{"compound": "orthorhombic Cd4MgSe4Te", "space_group": "Imm2, orthorhombic", "method": "r2SCAN", "unit-cell volume [Å³]": 592.7, "number of atoms in the cell": 20}
{"compound": "trigonal B9C2N9", "space_group": "P3m1, trigonal", "method": "r2SCAN", "unit-cell volume (Z = 1) [Å³]": 117.4, "volume per atom [Å³]": 5.870}
{"compound": "cubic Cs2LaRuO6", "space_group": "Fm-3m, cubic", "method": "PBEsol", "unit-cell volume (Z = 4) [Å³]": 635.7}
{"compound": "Zn3HgS3Se", "space_group": "Amm2", "method": "PBEsol", "unit-cell volume [Å³]": 343.6, "number of formula units Z": 2, "volume per atom [Å³]": 21.47}
{"compound": "layered LiCoO2", "space_group": "R-3m", "method": "r2SCAN", "unit-cell volume (hexagonal axes) [Å³]": 95.28, "number of formula units Z": 3}
{"compound": "triclinic Cu2C4N2H4IBr", "space_group": "P1, triclinic", "method": "r2SCAN+D3(BJ)", "unit-cell volume [Å³]": 197.8, "number of formula units Z": 1}
{"compound": "Bi3SbO2Se4", "space_group": "Cm", "method": "r2SCAN", "unit-cell volume (Z = 2) [Å³]": 502.3}
{"compound": "B2 NiAl", "space_group": "Pm-3m, cubic", "method": "PBEsol", "unit-cell volume (2 atoms) [Å³]": 23.47, "volume per atom [Å³]": 11.74}
{"compound": "UPd4Sn", "space_group": "F-43m", "method": "optB88-vdW", "unit-cell volume (24 atoms) [Å³]": 440.4}
{"compound": "Hf2Mo3Cr", "space_group": "R-3m", "method": "r2SCAN", "unit-cell volume (hexagonal axes, 18 atoms) [Å³]": 307.8}
{"compound": "β-NaFeO2-type CdGeN2", "method": "PET-OMat-S (machine-learned potential)", "unit-cell volume (16 atoms) [Å³]": 217.5}
{"compound": "hexagonal TiZr2", "space_group": "P6/mmm, hexagonal", "method": "r2SCAN+D3(BJ)-ATM", "unit-cell volume [Å³]": 61.51, "number of formula units Z": 1, "volume per atom [Å³]": 20.50}
{"compound": "trigonal Ca(OH)2", "space_group": "P-3m1, trigonal", "method": "AM05", "unit-cell volume [Å³]": 54.35, "number of formula units Z": 1, "volume per atom [Å³]": 10.87}
{"compound": "rhombohedral Cs2LiInCl6", "space_group": "R-3m, rhombohedral", "method": "SevenNet-l3i5 (machine-learned potential)", "unit-cell volume (hexagonal axes, 60 atoms) [Å³]": 1786, "volume per atom [Å³]": 29.76}
{"compound": "orthorhombic HfTaW4", "space_group": "Cmmm, orthorhombic", "method": "LAK", "unit-cell volume [Å³]": 209.3, "number of formula units Z": 2}
{"compound": "Ba2Ag2SeTeH2", "space_group": "P4mm", "method": "r2SCAN", "unit-cell volume (Z = 1) [Å³]": 189.0}